Simulation summary

| Crystal | Space group | Theory | Remark | Result |
|---|---|---|---|---|
| trigonal MnFe3Si2 | P-3m1, #164 | r2SCAN meta-GGA | - | conventional cell volume (6 atoms) 63.72 Å³ |
| cubic Ta (tantalum) | Fm-3m, #225 | r2SCAN meta-GGA | - | conventional cell volume 74.74 Å³; number of atoms in the cell 4 |
| InBP2 | R-3m | r2SCAN meta-GGA | - | conventional cell volume (hexagonal axes, Z = 3) 190.6 Å³ |
| rhombohedral Sc3SbS6 | R3, #146 | r2SCAN+rVV10 | - | conventional cell volume (hexagonal axes, 30 atoms) 657.0 Å³ |
| Ta4Zr2C3 | P31m | HSE06 hybrid DFT | - | conventional cell volume (Z = 1) 132.2 Å³ |
| AgTlGeH6 | P312 | AM05 | - | conventional cell volume (Z = 1) 112.2 Å³ |
| rhombohedral Ca3MoO6 | R3, #146 | r2SCAN meta-GGA | - | conventional cell volume (hexagonal axes) 397.8 Å³; number of formula units Z 3; volume per atom 13.26 Å³ |
| La6LuScO2 | Fm-3m | HSE06 hybrid DFT | - | conventional cell volume (Z = 4) 1095 Å³ |
| orthorhombic Sr2ZrO4 | Pbam, #55 | r2SCAN meta-GGA | - | conventional cell volume 209.7 Å³; number of formula units Z 2 |
| triclinic RaAs8 | P-1, #2 | r2SCAN meta-GGA | - | conventional cell volume (Z = 2) 499.0 Å³ |
| monoclinic Cu2As3P | Pc, #7 | r2SCAN meta-GGA | - | conventional cell volume 223.4 Å³; number of atoms in the cell 12; volume per atom 18.62 Å³ |
| rhombohedral YGaI6 | R3, #146 | r2SCAN+rVV10 | - | conventional cell volume (hexagonal axes) 937.0 Å³; number of atoms in the cell 24 |
| Sr2HfZrO6 | Pmna | GGA-PBE | - | conventional cell volume 280.5 Å³; number of formula units Z 2; volume per atom 14.03 Å³ |
| Y4AlSe3 | Pm-3m | r2SCAN meta-GGA | - | conventional cell volume (8 atoms) 198.6 Å³ |
| monoclinic MgFe2O3 | C2/m, #12 | N12 | not the ground state | conventional cell volume (Z = 2) 110.4 Å³ |
| monoclinic Li4MnSi2S7 | Cc, #9 | r2SCAN meta-GGA | - | conventional cell volume (Z = 4) 1110 Å³ |